DFT results

Formula  Symmetry  Case  Theory  Remark  Result  lab value
HgO2Sr  #166  T = 300 K  DFT (r2SCAN)  -  50% quantile of the κL-weighted phonon frequency distribution for a 100 nm grain size 54 1/cm; 90% quantile of the κL-weighted phonon frequency distribution for a 100 nm grain size 143 1/cm  -
SnP3O9  P312  -  DFT (r2SCAN)  -  centre wavenumber of the strongest Raman band 1356 1/cm; percentage of the total Raman spectral area in the strongest line 17; Raman efficiency of the strongest peak 59 ×10⁻⁹ per cm per sr; total Raman efficiency S_tot 340 ×10⁻⁹ per cm per sr; average ion-clamped dielectric constant 2.41  -
VRhGa  P63/mmc  -  DFT (r2SCAN)  -  per-atom electron population of the occupied V(3d) states 3.9; mean energy of the filled vanadium 3d states measured from the Fermi level -1.76 eV; per-atom electron population of the occupied Rh(4d) states 8.4; mean energy of the filled rhodium 4d states measured from the Fermi level -3.06 eV; per-atom electron population of the occupied Ga(4s) states 1.1; mean energy of the filled gallium 4s states measured from the Fermi level -7.67 eV  -
SiY3  #62  -  DFT (r2SCAN)  -  shortest Y–Si bond length 2.92 Å  -
orthorhombic AgCu2PS4(010) covered by orthorhombic InSbS3(001)  -  -  r2SCAN+rVV10  -  work of separation (WoS) 0.237 J/m2; shortest nearest-neighbor distance across the interface 3.32 Å; interfacial dipole 0.0796 eV  -
GeO5SnSr  #15  -  an optimally tuned hybrid (PBE-based, with a spin-orbit correction)  -  theoretical band gap indirectness (E_dir − Eg) from the optimally tuned hybrid 0.08 eV  -
B3 MgO  -  -  DFT (r2SCAN)  -  density 2.82 g/cm^3; formation energy with respect to competing phases 151 meV atom⁻¹; cohesion energy 5.10 eV/atom  MgO (Fm-3m): cohesive energy = 1000 kJ/mol; MgO (periclase, Fm-3m): density = 3.56 g/cm³ (synthetic)
amorphous Al61Mg23B16 oxynitride with 47% N  -  -  r2SCAN+rVV10  a learned potential made the glass  specific heat capacity in the harmonic approximation at 500 K 1.06 J/g·K; specific heat capacity in the harmonic approximation at 600 K 1.12 J/g·K  -